DFT results

According to HSE06+SOC, CB electrons in orthorhombic ZrScCuS₄ [Imma] has a maximum PF/τ at 300 K with a Seebeck coefficient of at least 100 μV/K in magnitude of 2.1 ×10¹⁰ W/(m K² s) and a maximum PF/τ at 600 K with a Seebeck coefficient of at least 100 μV/K in magnitude of 6.0 ×10¹⁰ W/(m K² s).
At the r2SCAN+SOC level, hole-type charge carriers in monoclinic sodium tetratungstate [C2/m] shows a peak τ-scaled power factor σS²/τ at 300 K of 10 ×10¹⁰ W/(m K² s), a peak τ-scaled power factor σS²/τ at 600 K of 20 ×10¹⁰ W/(m K² s) and a peak τ-scaled power factor σS²/τ at 900 K of 29 ×10¹⁰ W/(m K² s).
At the r2SCAN+SOC level, CB electrons in monoclinic Ta₃InO₉ [P2₁/m] shows a peak τ-scaled power factor σS²/τ at 300 K of 5.0 ×10¹⁰ W/(m K² s), a peak τ-scaled power factor σS²/τ at 600 K of 14 ×10¹⁰ W/(m K² s) and a peak τ-scaled power factor σS²/τ at 900 K of 21 ×10¹⁰ W/(m K² s).
At the r2SCAN+SOC level, electrons in BaIn2Te4 [Cccm] shows a peak τ-scaled power factor σS²/τ at 300 K of 4.4 ×10¹⁰ W/(m K² s), a peak τ-scaled power factor σS²/τ at 600 K of 13 ×10¹⁰ W/(m K² s) and a peak τ-scaled power factor σS²/τ at 900 K of 23 ×10¹⁰ W/(m K² s).
At the r2SCAN+SOC level, hole-type charge carriers in monoclinic lanthanum dititanate [C2/m] shows a peak τ-scaled power factor σS²/τ at 300 K of 16 ×10¹⁰ W/(m K² s), a peak τ-scaled power factor σS²/τ at 600 K of 23 ×10¹⁰ W/(m K² s) and a peak τ-scaled power factor σS²/τ at 900 K of 25 ×10¹⁰ W/(m K² s).
According to HSE06+SOC, hole-type charge carriers in monoclinic PdMgLa₂O₆ [P2₁/c] has a peak τ-scaled power factor σS²/τ at 300 K of 12 ×10¹⁰ W/(m K² s), a peak τ-scaled power factor σS²/τ at 600 K of 18 ×10¹⁰ W/(m K² s) and a peak τ-scaled power factor σS²/τ at 900 K of 18 ×10¹⁰ W/(m K² s).
According to HSE06+SOC, hole-type charge carriers in monoclinic ScB₃O₆ [C2] has a peak τ-scaled power factor σS²/τ at 300 K of 6.4 ×10¹⁰ W/(m K² s), a peak τ-scaled power factor σS²/τ at 600 K of 13 ×10¹⁰ W/(m K² s) and a peak τ-scaled power factor σS²/τ at 900 K of 16 ×10¹⁰ W/(m K² s).
At the r2SCAN+SOC level, CB electrons in PbSb2O6-type calcium metaantimonate shows a peak τ-scaled power factor σS²/τ at 300 K of 2.7 ×10¹⁰ W/(m K² s), a peak τ-scaled power factor σS²/τ at 600 K of 7.4 ×10¹⁰ W/(m K² s) and a peak τ-scaled power factor σS²/τ at 900 K of 13 ×10¹⁰ W/(m K² s).